DFT results

Q: What does DFT-r2SCAN give for Ho₇Rh₃ [P6₃mc, hexagonal]?
A: The ratio of absorption cross-section to particle volume for a small sphere suspended in water at wavelengths of 400 to 700 nm is 16 μm²/μm³ and the ratio of absorption cross-section to particle volume for a small sphere suspended in water at wavelengths of 700 to 1350 nm is 5.4 μm²/μm³.